Calculated properties

| compound | space group | theory | bulk modulus from hydrostatic compression [GPa] |
|---|---|---|---|
| Sr<sub>4</sub>Ti<sub>3</sub>Nb<sub>2</sub>O<sub>15</sub> | R-3m, no. 166 | r²SCAN, under hydrostatic pressure | 194 |